Simulation summary

cubic antiperovskite ZnFe3C by CHGNet 0.3.0 (machine-learned potential) -> cell volume (Z = 1) 54.37 Å³, volume per atom 10.87 Å³
farringtonite-type cobaltous phosphate by r²SCAN+U+rVV10 -> cell volume (Z = 2) 315.4 Å³
Cu6NAsBi2 in Fm-3m by MACE-MPA-0 (machine-learned potential) -> cell volume 669.6 Å³, number of formula units Z 4
Al3CuAgPt in Pmm2 by r²SCAN -> cell volume 102.6 Å³, number of formula units Z 1
Ti3SnO8 in Pm by B3LYP -> cell volume 147.1 Å³, number of formula units Z 1
HfCoNiSi2 in C2 by PBE -> cell volume (30 atoms) 407.0 Å³
SnHgCd2Te4 in P1 by PET-OMat-S (machine-learned potential) -> cell volume 283.1 Å³, number of formula units Z 1
ZnCN2 (zinc carbodiimide) in C2/m by MS-B86bl -> cell volume (8 atoms) 88.18 Å³
Li2Ca3 in R-3m by PBE+D3 -> cell volume (hexagonal axes, Z = 3) 477.8 Å³, volume per atom 31.85 Å³
VScB4 in P6/mmm by r²SCAN -> cell volume 52.62 Å³, number of formula units Z 1
VMo7Ge4Si12 in P4/mmm by r²SCAN -> cell volume 328.6 Å³, number of atoms in the cell 24
PdRh2La2 in P4/mbm by SevenNet-l3i5 (machine-learned potential) -> cell volume (Z = 2) 221.9 Å³
CoZr5 in P4/mmm by HSE06 -> cell volume (Z = 1) 123.8 Å³
MoWZrN2 in Cc by PBEsol -> cell volume 240.0 Å³, number of atoms in the cell 20
Hg6CdSeTe6 in Imm2 by r²SCAN -> cell volume 966.2 Å³, number of formula units Z 2, volume per atom 34.51 Å³
scheelite-type yttrium vanadate by r²SCAN -> cell volume 283.2 Å³, number of formula units Z 4
trigonal tellurium in P3_221 by PBE -> cell volume (3 atoms) 105.2 Å³
CuPbH4 in P4/mmm by PBE -> cell volume (Z = 1) 60.57 Å³
NbPtLaO6 in Pc by r²SCAN -> cell volume 919.4 Å³, number of atoms in the cell 72
Sn5Se4Te in I4/mmm by LDA -> cell volume 533.3 Å³, number of formula units Z 2
AlSbO4 in I41md by r²SCAN -> cell volume (Z = 4) 245.3 Å³
NaMgSbCl6 in P312 by BLYP -> cell volume (9 atoms) 246.5 Å³
SnZn2SiN4 in Pmn2_1 by MACE-MPA-0 (machine-learned potential) -> cell volume 195.3 Å³, number of formula units Z 2, volume per atom 12.21 Å³
PtZrGe2 in Pmn2_1 by PBE -> cell volume 144.6 Å³, number of atoms in the cell 8